At the SevenNet-l3i5 (machine-learned potential) level, CaNiSn in P4/nmm shows a volume of the conventional unit cell of 137.6 Å³, a number of atoms in the cell of 6 and a volume per atom of 22.93 Å³.
At the B3PW91 level, BaSiN<sub>2</sub> in I-42d shows a volume of the conventional unit cell of 230.2 Å³ and a number of atoms in the cell of 16.
According to rVV10, AlB2-type YB2 in P6/mmm has a volume of the conventional unit cell (3 atoms) of 36.63 Å³.
According to HSE06+D3(BJ), C<sub>6</sub>H<sub>2</sub>Cl<sub>2</sub>O<sub>4</sub> in P2<sub>1</sub>/c has a volume of the conventional unit cell of 351.2 Å³ and a number of formula units Z of 2.